LDA predicts that Hf3VB8 in P6/mmm has a cell volume V of 108.0 Å³ and a number of formula units Z of 1.

r2SCANh predicts that cubic In26BiN27 in F-43m has a cell volume V (Z = 4) of 3374 Å³.

r2SCAN gives cubic Mg3Gd in Fm-3m a cell volume V (16 atoms) of 395.0 Å³.

r2SCAN predicts that monoclinic Au2AgCsSe2 in C2/m has a cell volume V of 386.8 Å³ and a number of formula units Z of 2.

PET-OMat-S (machine-learned potential) predicts that trigonal Si6GeC5 in P31m has a cell volume V of 143.3 Å³, a number of atoms in the cell of 12 and a volume per atom of 11.95 Å³.

MACE-MPA-0 (machine-learned potential) predicts that orthorhombic HgCd2Te3 in C2221 has a cell volume V (Z = 4) of 884.8 Å³.

HSE06+D3 predicts that rhombohedral Mo2HgTe4 in R-3m has a cell volume V (hexagonal axes) of 501.7 Å³, a number of atoms in the cell of 21 and a volume per atom of 23.89 Å³.

r2SCAN gives tetragonal InCd2KS4 in I-42m (remark: doubtful: it relaxed to a cell whose proportions differ from the given one's by over 8%) a cell volume V (16 atoms) of 427.9 Å³.

rSCAN predicts that HgCdSeTe in R3m has a cell volume V (hexagonal axes) of 386.4 Å³, a number of atoms in the cell of 12 and a volume per atom of 32.20 Å³.

r2SCAN predicts that TiWC2 in P63/mmc has a cell volume V of 162.7 Å³ and a number of atoms in the cell of 16.

PET-MAD-S 1.6+D3(BJ) (machine-learned potential) predicts that monoclinic Li3Fr2Br5 in C2/m has a cell volume V of 628.1 Å³ and a number of formula units Z of 2.

MACE-MPA-0 (machine-learned potential) predicts that monoclinic Ni5Pd in C2/m has a cell volume V of 141.1 Å³, a number of formula units Z of 2 and a volume per atom of 11.76 Å³.

r2SCAN+rVV10 gives orthorhombic Ag2BaSiS4 in I222 a cell volume V (16 atoms) of 362.4 Å³.

PBE gives cubic Si3GeC4 in P-43m a cell volume V of 87.21 Å³ and a number of atoms in the cell of 8.

MACE-MPA-0 (machine-learned potential) gives InAl4BN6 in Cm a cell volume V of 255.2 Å³ and a number of formula units Z of 2.

HSE12s predicts that BaAu5 in P6/mmm has a cell volume V (Z = 1) of 134.9 Å³ and a volume per atom of 22.48 Å³.